With PET-OMAD-S (machine-learned potential), we obtain for Zn3LiIr2Mg2 (C222) (remark: doubtful: the cell and its end members may not have kept one structure) a ΔH_mix relative to MgIrZn2 (I4/mmm) and MgIrLi2 (I4/mmm) of -25.68 meV/atom.